Calculations on CrAgAl2 in P-3m1 with r2SCAN yield a unit cell volume (20 atoms) of 334.8 Å³. With SCAN, we obtain for Al3ScN4 in Cm a unit cell volume of 181.1 Å³ and a number of formula units Z of 2. With EAM (force field), we obtain for Co2Zr in Fd-3m a unit cell volume (Z = 8) of 333.0 Å³. With LDA, we obtain for Ga2In2N3F3 in R3 a unit cell volume (hexagonal axes, Z = 3) of 394.4 Å³. Calculations on ThLi2K2S4 in C2/m with r2SCAN yield a unit cell volume (18 atoms) of 438.4 Å³. With r2SCAN, we obtain for MgZr4Nb5 in P4/mmm a unit cell volume (10 atoms) of 205.6 Å³. Calculations on Au2Ta in P4/nmm with r2SCAN yield a unit cell volume (Z = 2) of 105.5 Å³ and a volume per atom of 17.58 Å³. With r2SCAN+rVV10, we obtain for MoTi3C3 in Cmcm a unit cell volume (28 atoms) of 313.3 Å³. Calculations on Al2InGaP4 in P-42m with PBE+D3 yield a unit cell volume of 176.6 Å³ and a number of formula units Z of 1. Calculations on MgSbF5 in Immm with r2SCAN yield a unit cell volume of 204.7 Å³ and a number of formula units Z of 2. With PBEsol, we obtain for HfTaC2 in P-3m1 a unit cell volume (4 atoms) of 48.75 Å³. With r2SCAN, we obtain for In2PtBa in Cmcm a unit cell volume of 433.3 Å³ and a number of atoms in the cell of 16. With MACE-MPA-0 (machine-learned potential), we obtain for Zn2PdTi in Pmmn a unit cell volume (Z = 2) of 119.0 Å³. With PBEsol, we obtain for Co2LaSi in R-3m a unit cell volume (hexagonal axes, Z = 3) of 200.8 Å³. With LDA, we obtain for MoN in P63/mmc a unit cell volume of 77.80 Å³ and a number of formula units Z of 4. With r2SCAN, we obtain for Cs2ZnOF2 in Cmcm a unit cell volume (Z = 4) of 563.8 Å³. Calculations on Mg2Pb in Fm-3m with PET-OMAD-S (machine-learned potential) yield a unit cell volume of 318.1 Å³ and a number of atoms in the cell of 12. With r2SCAN+rVV10, we obtain for NbNi2Zn3 in P4/mmm a unit cell volume (6 atoms) of 77.10 Å³ and a volume per atom of 12.85 Å³. With r2SCAN+rVV10, we obtain for Pb4Te2BrCl3 in Cm a unit cell volume of 653.2 Å³ and a number of atoms in the cell of 20. With r2SCAN, we obtain for Cr4NbN5 in P-6m2 a unit cell volume (Z = 1) of 93.00 Å³. Calculations on NbSr2KO5 in Immm with r2SCAN yield a unit cell volume (Z = 2) of 285.1 Å³. With PBE, we obtain for SnS2 in Fd-3m a unit cell volume of 1176 Å³ and a number of formula units Z of 16. With optB86b-vdW, we obtain for RhScMg in P-62m a unit cell volume of 163.3 Å³ and a number of formula units Z of 3. Calculations on In5P2Sb3 in I-4m2 with LDA yield a unit cell volume of 604.4 Å³ and a number of atoms in the cell of 20. With PET-OMAD-S+D3(BJ) (machine-learned potential), we obtain for SrBaKRbI6 in R3 a unit cell volume (hexagonal axes) of 1385 Å³ and a number of formula units Z of 3. With PBE, we obtain for Pb2CGe in R3m a unit cell volume (hexagonal axes) of 311.0 Å³, a number of atoms in the cell of 12 and a volume per atom of 25.92 Å³. With HSE12s, we obtain for Ga2Au2PdNiPt2 in P4mm a unit cell volume (8 atoms) of 118.2 Å³. Calculations on SnCa4Se2S3 in P4/nmm with r2SCAN yield a unit cell volume (20 atoms) of 493.6 Å³. Calculations on SiGeO4 in P21 with HSE06 yield a unit cell volume of 369.2 Å³ and a number of formula units Z of 4. Calculations on Fe8N7 in R3m with r2SCAN yield a unit cell volume (hexagonal axes) of 485.1 Å³, a number of formula units Z of 3 and a volume per atom of 10.78 Å³. Calculations on AuPt3ZrLu in Cm with PBE yield a unit cell volume (12 atoms) of 223.9 Å³ and a volume per atom of 18.66 Å³. With r2SCAN, we obtain for Ga2Fe3Mn in C2/c a unit cell volume of 602.9 Å³, a number of atoms in the cell of 48 and a volume per atom of 12.56 Å³.